[r2SCAN+rVV10] orthorhombic TiMn2Pd3Sb3 [Imm2, no. 44]: conventional cell volume (18 atoms) = 355.0 Å³
[BEEF-vdW] cubic MgYCuGa [F-43m, no. 216]: unit cell volume = 313.8 Å³, number of atoms in the cell = 16, volume per atom = 19.61 Å³
[PET-OMat-S (machine-learned potential)] hexagonal cesium iodide (CsI) [P6_3/mmc, no. 194]: unit-cell volume = 242.7 Å³, number of atoms in the cell = 4
[r²SCAN] orthorhombic CeFeB4 [Pbam, no. 55]: cell volume (24 atoms) = 242.6 Å³
[r²SCAN] Ni3B [P21/m]: unit-cell volume (8 atoms) = 74.48 Å³
[r²SCAN] trigonal NaLi2Tl3F12 [P3, no. 143]: cell volume V (18 atoms) = 201.4 Å³
[r²SCAN] hexagonal LuSeF [P6_3/mmc, no. 194]: unit cell volume (Z = 4) = 242.0 Å³, volume per atom = 20.17 Å³
[r2SCAN+rVV10] tetragonal Li4SrBi2Te [P4/mmm, no. 123]: conventional cell volume = 203.8 Å³, number of atoms in the cell = 8